Compound	Symmetry	Theory	Result
In$_5$TlP$_6$	P31m	r2SCAN+rVV10	volume of the unit cell 309.0 Å³; number of atoms in the cell 12; volume per atom 25.75 Å³
Cd$_2$AgSc	Fm-3m	MS0	volume of the unit cell 312.1 Å³; number of atoms in the cell 16